Computed values

1. Mo3Cu [Cmmm]: PET-OMAD-S (machine-learned potential) lowest Γ-point phonon frequency excluding acoustic modes (imaginary reported as negative) 64.52 cm^-1, average linear CTE at 300 K 7.802 ppm/°C, macroscopic Grüneisen parameter at 300 K 1.998, molar heat capacity at constant pressure and 300 K 94.88 J/(mol K), entropy S at T = 298.15 K 124.28 J/(mol K)